DFT results

Y2ScGa6 [P6/mmm]
functional: r2SCAN
Im ε_inter at ħω = 3 eV: 15
Im ε_inter at ħω = 5 eV: 11

P3121 Te(10-10) on Pnma PbCl2(100), fit 2
functional: r2SCAN+rVV10 with HSE06 band edges
Ev(Te) - Ev(PbCl2): 2.74 eV
Ec(Te) - Ec(PbCl2): -1.11 eV

tetragonal ordered Ba0.5Sr0.5RuGe [P4mm]
functional: r2SCAN
ρλ figure of merit along the worst transport axis: 65.7 ×10⁻¹⁶ Ω m²

rhombohedral RuSeTh2 [R-3m]
functional: r2SCAN+rVV10
Fermi-level density of states g(EF) in the presence of SOC: 0.27 per eV per atom